Computed values

With r2SCAN+U, we obtain for Pb5HfTi4O15 (Cm) a computed E_gap of 2.45 eV.